First-principles data

Task: estimate the r2SCAN meta-GGA result for Sr6Ga3O (Cmc21).
Answer: volume of the conventional unit cell (40 atoms) 1397 Å³ and volume per atom 34.93 Å³

Task: estimate the PBE+D3 result for monoclinic La5N4Sb (C2/m).
Answer: volume of the conventional unit cell (20 atoms) 447.0 Å³ and volume per atom 22.35 Å³

Q: What does DFT (PBEsol) give for cubic CaScFe4 (F-43m)?
A: The volume of the conventional unit cell is 341.7 Å³ and the number of atoms in the cell is 24.

Task: estimate the MACE-MPA-0 (machine-learned potential) result for LaTi2CoPd (I4mm).
Answer: volume of the conventional unit cell 194.6 Å³, number of atoms in the cell 10 and volume per atom 19.46 Å³

Q: What does DFT (PBEsol) give for tetragonal ScCu2 (I4/mmm)?
A: The volume of the conventional unit cell is 86.37 Å³ and the number of formula units Z is 2.

Q: What does GFN1-xTB (tight binding) give for monoclinic Be6Te5Se (Cm)?
A: The volume of the conventional unit cell (24 atoms) is 496.9 Å³.

Task: estimate the SevenNet-l3i5 (machine-learned potential) result for rhombohedral La2CH (R-3m).
Answer: volume of the conventional unit cell (hexagonal axes, Z = 3) 240.3 Å³

Q: What does OFR2 give for hexagonal LuNiAs (P63/mmc)?
A: The volume of the conventional unit cell is 101.4 Å³ and the number of atoms in the cell is 6.

Q: What does HSE06+D3 give for YNiSi3 (Cmmm)?
A: The volume of the conventional unit cell is 308.6 Å³ and the number of atoms in the cell is 20.

Task: estimate the r2SCAN meta-GGA result for monoclinic LiGdAg3Ir3(SO4)8 (C2).
Answer: volume of the conventional unit cell 1223 Å³ and number of atoms in the cell 96

Q: What does HSE06 hybrid DFT give for MnFeSi4 (P4/mmm)?
A: The volume of the conventional unit cell is 74.24 Å³, the number of formula units Z is 1 and the volume per atom is 12.37 Å³.

Task: estimate the rVV10 result for cubic RhPdIn2 (Fm-3m).
Answer: volume of the conventional unit cell 285.7 Å³ and number of formula units Z 4